| Formula | Space group | System | Functional | Remark | Result | lab value |
|---|---|---|---|---|---|---|
| ZrHfNbN$_3$ (zirconium hafnium niobium nitride) | P3m1, No. 156 | -2.25% biaxial strain in (0001), no Poisson relaxation | PBEsol | without LO-TO splitting | top zone-centre optical mode 586 cm⁻¹ | - |
| Na2Ca2US6 | C2/m | - | r2SCAN+rVV10 | - | energy offset between the first and second valence bands 0.22 eV | - |
| sodium orthothioborate (Na$_3$BS$_3$) | C2/c, No. 15 | - | r2SCAN | - | Na root mean square displacement (1D RMSD) at 298 K 0.237 angstrom; B root mean square displacement (1D RMSD) at 298 K 0.118 angstrom; S root mean square displacement (1D RMSD) at 298 K 0.127 angstrom | - |
| bismuth scandate (BiScO$_3$) | Pnma, No. 62 | - | r2SCAN | - | electron Fröhlich coupling constant 2.05; e⁻ polaron binding energy 112 meV; polaron effective mass m*$_p$ (electron) 0.82 m0; hole Fröhlich parameter α$_h$ 3.94; hole polaron binding energy 219 meV; hole polaron effective mass 4.9 m0 | - |
| intermetallic Sr$_5$Au$_2$In | I4/mcm, No. 140 | - | r2SCAN | - | Sr 4d PDOS at E$_F$ (states/eV/Sr atom) 0.56; Au 5d PDOS at E$_F$ (states/eV/Au atom) 0.034; In 5s PDOS at E$_F$ (states/eV/In atom) 0.016; In 5p PDOS at E$_F$ (states/eV/In atom) 0.91 | - |
| monazite-type bismuth phosphate | P2$_1$/c, No. 14 | electron self-trapping | r2SCAN | - | polaron stabilization energy 0.56 eV; level depth from the CBM (E$_{CBM}$ − E) 1.97 eV; lattice distortion energy 1.41 eV; hopping barrier 0.35 eV | - |
| IrPt3Sb8 | R-3 | 121Sb Mössbauer spectrum | r2SCAN | - | average isomer shift relative to InSb -0.23 mm/s | - |
| Mg2BN2Cl | C2/c | on the lattice of Mg2BN2Br | MACE-MPA-0 (machine-learned potential) | without LO-TO splitting | top zone-centre optical mode 1667 cm⁻¹ | - |
| BaCdAsH | P4/nmm, No. 129 | - | r2SCAN+rVV10 | - | largest longitudinal-mode acousto-optic figure of merit 120.99 10⁻¹⁵ s³/kg; max. Brillouin FOM (n⁷p²/ρv) 759 10⁻⁹ m² s/kg; pressure coefficient of the mean refractive index 22.05 10⁻³ per GPa; maximum stress-optic coefficient 23.64 per TPa | - |
| intermetallic PrPt | Cmcm, No. 63 | (010) surface plane, Pr-terminated, with Pt beneath | r2SCAN | - | shift of the outer Pr atoms toward the vacuum, relative to the slab midplane -0.06 angstrom | - |
| CaCN$_2$(11$\bar{2}$0)/InP(110) interface | - | - | r2SCAN+rVV10 | - | interfacial work of separation 0.82 J m-2; minimum interfacial distance 2.34 angstrom; interface dipole potential step ΔV -1.58 eV | - |
| Ru$_4$Al$_7$Sb (ruthenium aluminum antimonide) | P$\bar{1}$, No. 2 | closely spaced impurity pair | PBEsol | doubtful: the cells may differ in a second way, such as a distortion that only some of them made, so their differences needn't come from the stated change | E$_{int}$ of the pair (< 0 for attraction) -0.274 eV | - |
| MgO6H12I8 | P-1 | - | r2SCAN+rVV10 | - | energy above hull (E$_{hull}$) 0.0 meV atom⁻¹; cohesive energy 3.08 eV per atom; mass density 3.69 g cm⁻³; formation energy with SOC -0.908 eV per atom | density = 3.4 g/cm³ (single crystal) |
| TlHF$_3$ | C2/c, No. 15 | - | r2SCAN | - | thallium 6s occupation number per atom 1.2; occupied Tl 6s band center relative to the valence band maximum -3.22 eV; thallium 6p occupation number per atom 0.5; occupied Tl 6p band center relative to the valence band maximum -3.65 eV; hydrogen 1s occupation number per atom 0.3; occupied H 1s band center relative to the valence band maximum -7.23 eV | - |
| Na$_3$TlCe$_2$Se$_6$ (sodium thallium cerium selenide) | C2/m, No. 12 | - | r2SCAN+rVV10 | - | thallium 6s occupation number per atom 1.4; E$_F$-referenced center of mass of the occupied Tl 6s partial DOS -5.94 eV; thallium 6p occupation number per atom 1.4; cerium 5d occupation number per atom 1.9 | - |
| intermetallic Mg$_5$Au | Cmmm, No. 65 | - | r2SCAN | - | real dielectric function ε$_1$(633 nm) -27; imaginary part of the dielectric function at 633 nm 21 | - |